First-principles data

compound  symmetry  method  result
Zr2NbO6  P-3m1  PET-OMAD-S (machine-learned potential)  volume of the unit cell 95.15 Å³; number of formula units Z 1
Ta4AlPb  I422  r2SCAN+SOC  volume of the unit cell (Z = 2) 223.6 Å³